Computed values

rhombohedral Nb3TiO6 (space group R-3) was studied in r²SCAN, quasi-harmonic to first order, at constant pressure, with the electrons' part, if any, where its heat capacity at constant pressure at 300 K by r2SCAN equals 192 J/(mol K).

Ir2SnGe (space group Pmmn) was studied in r²SCAN, where its energy above hull equals 8 meV/atom, its cohesive energy equals 5.66 eV/atom, its states at Fermi level equals 0.29 per eV per atom, its unenhanced Sommerfeld coefficient equals 2.68 mJ/(mol K²), its density equals 13.64 g/cm³ and its formation energy with spin-orbit coupling equals -0.281 eV/atom.